DFT results

r2SCAN+rVV10 run on Ni2O7V2 [No. 15] (remark: not the ground state) finished: cell volume V = 566.2 Å³, number of formula units Z = 4
DFT (PBEsol) run on InSb finished: volume of the unit cell (8 atoms) = 277.4 Å³
mBEEF run on InNbZr [No. 107] finished: unit cell volume (6 atoms) = 123.2 Å³
DFT (PBE) run on Al3Ga5N8 [No. 8] finished: unit cell volume = 362.7 Å³, number of formula units Z = 2, volume per atom = 11.33 Å³